DFT results

Q: What does r2SCAN give for WCr2Si6 [Fmmm]?
A: The total moment μ_tot is 0.00 μB per formula unit.

Task: estimate the r2SCAN result for Sn2C [P-3m1] (remark: the magnetic order is undecided).
Answer: total moment μ_tot 0.00 μB per formula unit

Q: What does HSE06+D3 give for RbSbB2O6 [Pmn21]?
A: The total moment μ_tot is 0.00 μB per formula unit.

Task: estimate the r2SCAN result for BiSnSbO6 [P6322].
Answer: total moment μ_tot 0.00 μB per formula unit

Task: estimate the r²SCAN+U result for MnFeGaO4 [Cm].
Answer: total moment μ_tot 0.00 μB per formula unit

Q: What does r2SCAN give for Rb2PtH3Br3 [P31m]?
A: The total moment μ_tot is 0.00 μB per formula unit.

Q: What does OFR2 give for AuCrTe2 [R-3m] (remark: other calculations of this phase find no net moment)?
A: The total moment μ_tot is 3.01 μB per formula unit.

Task: estimate the r²SCAN+rVV10 result for cubic germanium telluride [Fm-3m].
Answer: total moment μ_tot 0.00 μB per formula unit

Q: What does r²SCAN+rVV10 give for Cu2GaAlO4 [P-3m1]?
A: The total moment μ_tot is 0.00 μB per formula unit.

Task: estimate the r²SCAN+rVV10 result for Tl2Pu2Br7 [Cmmm].
Answer: total moment μ_tot 11.0 μB per formula unit

Q: What does r2SCAN give for EuCu [Pm-3m]?
A: The total moment μ_tot is 7.32 μB per formula unit.

Q: What does r2SCAN give for LaAu3C3 [P-3m1]?
A: The total moment μ_tot is 0.00 μB per formula unit.